{"formula": "CuGaSSe", "sg": "I212121", "xc": "r2SCAN", "remark": "signs depend on the cell's orientation", "ionic contribution to the Pockels coefficient r41 [pm/V]": -0.81, "ionic contribution to the Pockels coefficient r52 [pm/V]": -0.68, "ionic contribution to the Pockels coefficient r63 [pm/V]": -0.55}